{"compound": "VReO6", "space_group": "I4", "method": "DFT-r2SCAN", "volume [Å³ per atom]": 12.8}
{"compound": "LaFeSi", "space_group": "P4/nmm", "method": "DFT-PBE", "volume [Å³ per atom]": 20.1}